DFT (r2SCAN) run on orthorhombic Ca5Bi in Cmmm, No. 65 finished: elastic stiffness constant C11 = 38.3 GPa, elastic stiffness constant C12 = 19.7 GPa, elastic stiffness constant C13 = 18.7 GPa, elastic stiffness constant C22 = 43.7 GPa, elastic stiffness constant C23 = 11.9 GPa, elastic stiffness constant C33 = 30.6 GPa
SCAN run on CaPdO3 in P63/mmc finished: V/N = 12.6 Å^3/atom